According to r²SCAN, ErRe2 in P63/mmc has a unit cell volume (Z = 4) of 218.6 Å³. At the r²SCAN+U level, MnSc₂TeO₈ in Cmmm shows a unit cell volume of 270.0 Å³, a number of formula units Z of 2 and a volume per atom of 11.25 Å³. At the r²SCAN+rVV10 level, GaC2H6TeI in P1 shows a unit cell volume of 172.6 Å³ and a number of atoms in the cell of 11. According to r²SCAN, SrNiBr₆ in R3̄m has a unit cell volume (hexagonal axes, 24 atoms) of 731.6 Å³. According to rSCAN, Li₂AgAl in F4̄3m has a unit cell volume (Z = 4) of 247.7 Å³. According to GGA-PBEsol, GdYN₂ in P4/mmm has a unit cell volume (Z = 1) of 58.46 Å³. At the r²SCAN+rVV10 level, Cs3AuPbGe3 in Pmm2 shows a unit cell volume (16 atoms) of 595.8 Å³. According to optPBE-vdW, HfSe2 in Pa-3 has a unit cell volume (Z = 4) of 291.2 Å³ and a volume per atom of 24.27 Å³. At the GGA-PBEsol level, Zr₃Ru₂Pb₂ in I4/mmm shows a unit cell volume (14 atoms) of 292.6 Å³. At the optB88-vdW level, TiRu3 in Pm-3m shows a unit cell volume (Z = 1) of 56.91 Å³. According to BEEF-vdW, NbWRhCu in Pmm2 has a unit cell volume (Z = 1) of 60.39 Å³. At the rVV10 level, GaBrI₂ in C2/m shows a unit cell volume of 631.6 Å³ and a number of formula units Z of 4. At the r²SCAN level, YSi₅ in P1̄ shows a unit cell volume of 1483 Å³ and a number of atoms in the cell of 72. According to RPBE, copper has a unit cell volume (4 atoms) of 50.05 Å³. According to r²SCAN+SOC, In₄NP₂Sb in P3m1 has a unit cell volume (8 atoms) of 200.6 Å³. At the PET-OMat-S (machine-learned potential) level, niobium gallium carbide in R3̄m shows a unit cell volume (hexagonal axes) of 177.9 Å³, a number of formula units Z of 3 and a volume per atom of 14.83 Å³. At the GGA-PBEsol level, TaNb2Mo3 in Cmmm shows a unit cell volume (12 atoms) of 195.7 Å³. At the PBE+D3 level, BaAu2 in P6/mmm shows a unit cell volume of 84.92 Å³ and a number of formula units Z of 1. According to MACE-MPA-0 (machine-learned potential), lanthanum gallate in Imma has a unit cell volume (Z = 4) of 242.9 Å³. According to OFR2, TiZr₅N₆ in P4/mmm has a unit cell volume of 138.9 Å³ and a number of formula units Z of 1. According to r²SCAN+rVV10, HgZnTe₂ in I4̄2d has a unit cell volume of 498.4 Å³ and a number of formula units Z of 4. At the GGA-PBEsol level, RbAlBr₆ in P1 shows a unit cell volume of 305.0 Å³, a number of formula units Z of 1 and a volume per atom of 38.12 Å³. According to r²SCAN, LiZrNbAg in Pmm2 has a unit cell volume of 144.7 Å³ and a number of formula units Z of 2. According to r²SCAN, ScGe in Cmcm has a unit cell volume (Z = 4) of 152.5 Å³.